Simulation summary

## CH7F5N6O2S [P-1]
r2SCAN+rVV10 results
electron density-of-states effective mass: 11 mₑ
effective DOS Nc (T = 300 K): 9.1e+20 cm⁻³
energy difference between the first and second conduction bands: 0.04 eV
density of states effective mass of holes: 21 mₑ
effective density of states in the valence band at 300 K: 2.4e+21 cm⁻³
energy offset between the first and second valence bands: 0.03 eV

## NH4H2PO3 [P21/c]
r2SCAN+rVV10 results
electron density-of-states effective mass: 5.2 mₑ
effective DOS Nc (T = 300 K): 3e+20 cm⁻³
energy difference between the first and second conduction bands: 0.00 eV
hole effective mass mp*: 5.2 mₑ
density of states effective mass of holes: 6.5 mₑ
effective density of states in the valence band at 300 K: 4.2e+20 cm⁻³

## Rb2OsBr4F2 [C2/m]
r2SCAN+rVV10 results
electron density-of-states effective mass: 22 mₑ
effective DOS Nc (T = 300 K): 2.5e+21 cm⁻³
energy separation to the next conduction band of the same spin: 0.00 eV
hole effective mass mp*: 2.3 mₑ
density of states effective mass of holes: 3.6 mₑ
effective density of states in the valence band at 300 K: 1.7e+20 cm⁻³

## SrPtPuO6 [P-31c]
r2SCAN results
electron density-of-states effective mass: 11 mₑ
effective DOS Nc (T = 300 K): 9.7e+20 cm⁻³
energy separation to the next conduction band of the same spin: 0.00 eV
ΔE from CBM to opposite-spin CBM: 0.62 eV
hole effective mass mp*: 12 mₑ
density of states effective mass of holes: 5.0 mₑ

## LaMnSe3 [P21/c]
r2SCAN+rVV10 results
electron density-of-states effective mass: 2.3 mₑ
effective DOS Nc (T = 300 K): 8.6e+19 cm⁻³
energy separation to the next conduction band of the same spin: 0.01 eV
hole effective mass mp*: 0.64 mₑ
density of states effective mass of holes: 2.2 mₑ
effective density of states in the valence band at 300 K: 8e+19 cm⁻³

## LiGaSnSe4 [I-4]
r2SCAN+rVV10 results
electron density-of-states effective mass: 0.30 mₑ
effective DOS Nc (T = 300 K): 4.1e+18 cm⁻³
energy difference between the first and second conduction bands: 1.11 eV
hole effective mass mp*: 1.3 mₑ
density of states effective mass of holes: 5.7 mₑ
effective density of states in the valence band at 300 K: 3.4e+20 cm⁻³

## TlPdPaS3 [Cmcm]
r2SCAN+rVV10 results
electron density-of-states effective mass: 11 mₑ
effective DOS Nc (T = 300 K): 9.5e+20 cm⁻³
energy difference between the first and second conduction bands: 0.00 eV
hole effective mass mp*: 1.6 mₑ
density of states effective mass of holes: 2.1 mₑ
effective density of states in the valence band at 300 K: 7.5e+19 cm⁻³

## BaSrMn2O5 [P4/mmm]
r2SCAN+U results
electron density-of-states effective mass: 2.5 mₑ
effective DOS Nc (T = 300 K): 9.7e+19 cm⁻³
energy separation to the next conduction band of the same spin: 0.01 eV
hole effective mass mp*: 3.2 mₑ
density of states effective mass of holes: 5.5 mₑ
effective density of states in the valence band at 300 K: 3.3e+20 cm⁻³

## ZnV2O4 [I41/a]
r2SCAN+U results
electron density-of-states effective mass: 12 mₑ
effective DOS Nc (T = 300 K): 1.1e+21 cm⁻³
energy separation to the next conduction band of the same spin: 0.00 eV
hole effective mass mp*: 5.3 mₑ
density of states effective mass of holes: 8.7 mₑ
effective density of states in the valence band at 300 K: 6.4e+20 cm⁻³

## AgOsCl6 [P42/m]
r2SCAN results
electron density-of-states effective mass: 5.3 mₑ
effective DOS Nc (T = 300 K): 3e+20 cm⁻³
energy separation to the next conduction band of the same spin: 0.00 eV
hole effective mass mp*: 6.7 mₑ
density of states effective mass of holes: 7.5 mₑ
effective density of states in the valence band at 300 K: 5.1e+20 cm⁻³

## C15H13MnN2O4 [P-1]
r2SCAN+rVV10 results
electron density-of-states effective mass: 14 mₑ
effective DOS Nc (T = 300 K): 1.4e+21 cm⁻³
energy difference between the first and second conduction bands: 0.03 eV
hole effective mass mp*: 16 mₑ
density of states effective mass of holes: 11 mₑ
effective density of states in the valence band at 300 K: 8.6e+20 cm⁻³

## BiSbS3 [Pnma]
r2SCAN+rVV10 results
electron density-of-states effective mass: 0.89 mₑ
effective DOS Nc (T = 300 K): 2.1e+19 cm⁻³
energy difference between the first and second conduction bands: 0.00 eV
hole effective mass mp*: 2.1 mₑ
density of states effective mass of holes: 4.8 mₑ
effective density of states in the valence band at 300 K: 2.6e+20 cm⁻³

## RbCrVS3 [P21/m]
r2SCAN results
electron density-of-states effective mass: 7.8 mₑ
effective DOS Nc (T = 300 K): 5.5e+20 cm⁻³
energy separation to the next conduction band of the same spin: 0.01 eV
hole effective mass mp*: 1.8 mₑ
density of states effective mass of holes: 3.3 mₑ
effective density of states in the valence band at 300 K: 1.5e+20 cm⁻³

## K2ZrBr4Cl2 [C2/m]
r2SCAN+rVV10 results
electron density-of-states effective mass: 4.8 mₑ
effective DOS Nc (T = 300 K): 2.6e+20 cm⁻³
energy difference between the first and second conduction bands: 0.11 eV
hole effective mass mp*: 1.4 mₑ
density of states effective mass of holes: 3.0 mₑ
effective density of states in the valence band at 300 K: 1.3e+20 cm⁻³

## tricalcium phosphate [R-3m]
r2SCAN results
electron density-of-states effective mass: 3.3 mₑ
effective DOS Nc (T = 300 K): 1.5e+20 cm⁻³
energy difference between the first and second conduction bands: 0.00 eV
hole effective mass mp*: 3.4 mₑ
density of states effective mass of holes: 7.0 mₑ
effective density of states in the valence band at 300 K: 4.6e+20 cm⁻³

## CsKNbCl6 [P-31c]
r2SCAN+rVV10 results
electron density-of-states effective mass: 4.3 mₑ
effective DOS Nc (T = 300 K): 2.3e+20 cm⁻³
energy separation to the next conduction band of the same spin: 0.00 eV
ΔE from CBM to opposite-spin CBM: 0.43 eV
hole effective mass mp*: 11 mₑ
density of states effective mass of holes: 5.7 mₑ

## KCaPrBr6 [P-31c]
r2SCAN+rVV10 results
electron density-of-states effective mass: 8.2 mₑ
effective DOS Nc (T = 300 K): 5.9e+20 cm⁻³
energy difference between the first and second conduction bands: 0.00 eV
hole effective mass mp*: 2.8 mₑ
density of states effective mass of holes: 5.8 mₑ
effective density of states in the valence band at 300 K: 3.5e+20 cm⁻³

## NaTmS2 [R-3m]
r2SCAN results
electron density-of-states effective mass: 1.4 mₑ
effective DOS Nc (T = 300 K): 4.1e+19 cm⁻³
energy difference between the first and second conduction bands: 2.77 eV
hole effective mass mp*: 0.92 mₑ
density of states effective mass of holes: 1.9 mₑ
effective density of states in the valence band at 300 K: 6.3e+19 cm⁻³

## C13H17ClN2O [P-1]
r2SCAN+rVV10 results
electron density-of-states effective mass: 4.6 mₑ
effective DOS Nc (T = 300 K): 2.5e+20 cm⁻³
energy difference between the first and second conduction bands: 0.01 eV
hole effective mass mp*: 8.9 mₑ
density of states effective mass of holes: 10 mₑ
effective density of states in the valence band at 300 K: 8.3e+20 cm⁻³

## NaCaBr2Cl [Cmcm]
r2SCAN+rVV10 results
electron density-of-states effective mass: 1.0 mₑ
effective DOS Nc (T = 300 K): 2.6e+19 cm⁻³
energy difference between the first and second conduction bands: 0.08 eV
hole effective mass mp*: 2.0 mₑ
density of states effective mass of holes: 2.0 mₑ
effective density of states in the valence band at 300 K: 6.9e+19 cm⁻³

## C7H16F3NO3S [P-1]
r2SCAN+rVV10 results
electron density-of-states effective mass: 1.1 mₑ
effective DOS Nc (T = 300 K): 3e+19 cm⁻³
energy difference between the first and second conduction bands: 0.66 eV
hole effective mass mp*: 38 mₑ
density of states effective mass of holes: 17 mₑ
effective density of states in the valence band at 300 K: 1.7e+21 cm⁻³

## CaPH [P21/m]
r2SCAN results
electron density-of-states effective mass: 0.78 mₑ
effective DOS Nc (T = 300 K): 1.7e+19 cm⁻³
energy difference between the first and second conduction bands: 0.00 eV
hole effective mass mp*: 0.47 mₑ
density of states effective mass of holes: 0.71 mₑ
effective density of states in the valence band at 300 K: 1.5e+19 cm⁻³

## Sr2Ge2S5 [P21/c]
r2SCAN results
electron density-of-states effective mass: 1.6 mₑ
effective DOS Nc (T = 300 K): 5.1e+19 cm⁻³
energy difference between the first and second conduction bands: 0.00 eV
hole effective mass mp*: 1.7 mₑ
density of states effective mass of holes: 3.0 mₑ
effective density of states in the valence band at 300 K: 1.3e+20 cm⁻³

## AlOF [P41212]
r2SCAN results
electron density-of-states effective mass: 0.46 mₑ
effective DOS Nc (T = 300 K): 7.7e+18 cm⁻³
energy difference between the first and second conduction bands: 4.14 eV
hole effective mass mp*: 2.6 mₑ
density of states effective mass of holes: 2.9 mₑ
effective density of states in the valence band at 300 K: 1.3e+20 cm⁻³